First-principles data

Task: estimate the r2SCAN+U result for rhombohedral CaMn(BO$_{3}$)$_{2}$ (R$\bar{3}$) (element: Li).
Answer: computed band gap after filling with lithium 1.92 eV